Computed values

We ran r²SCAN+rVV10 shifted to the HSE06 gap on TlCmTe2 [R-3m] and found that its RI (long-wavelength limit) is 3.08, its high-frequency dielectric constant ε∞ is 9.51, its refractive index n (λ = 589 nm) is 3.80, its long-wavelength birefringence is 0.023, its optical anisotropy Δn (589 nm) is 0.321 and its energy at which direct absorption first reaches 1 per micrometre is 1.92 eV.